crystal	space group	functional	result
monoclinic GeSSe	C2/m	r²SCAN+D3(BJ)	cell volume V 330.2 Å³; number of atoms in the cell 12; volume per atom 27.51 Å³
tetragonal Cs2GeClF5	I4mm	r²SCAN+rVV10	unit cell volume (Z = 2) 373.1 Å³; volume per atom 20.73 Å³
hexagonal Hf3Ti3CoSeS	P-6	MACE-MPA-0 (machine-learned potential)	unit-cell volume 148.5 Å³; number of atoms in the cell 9
rhombohedral GdCu3O3	R-3c	r2SCAN	volume of the conventional unit cell (hexagonal axes) 604.4 Å³; number of atoms in the cell 42
orthorhombic Ru5Al6	Immm	PBEsol	volume of the unit cell 310.7 Å³; number of atoms in the cell 22
tetragonal RuAg	P4/mmm	PBEsol	cell volume V (2 atoms) 29.91 Å³; volume per atom 14.95 Å³
rhombohedral In2AlGaS6	R3	PBE+D3	cell volume V (hexagonal axes, 30 atoms) 599.6 Å³
monoclinic PbSi2N4	P21/m	PET-OMAD-S (machine-learned potential)	unit cell volume (Z = 2) 181.5 Å³; volume per atom 12.97 Å³
Ba6Mo2Tc3O18	R-3m	r²SCAN+U	conventional cell volume (hexagonal axes, Z = 3) 1183 Å³
orthorhombic MnMoN2	Pbcm	r2SCAN	cell volume V 160.6 Å³; number of atoms in the cell 16; volume per atom 10.04 Å³
monoclinic Y2Pd2Cu3	C2/m	PBEsol	volume of the conventional unit cell (Z = 2) 239.5 Å³
trigonal MoWAl2N4	P3m1	PBEsol	unit cell volume 176.5 Å³; number of atoms in the cell 16; volume per atom 11.03 Å³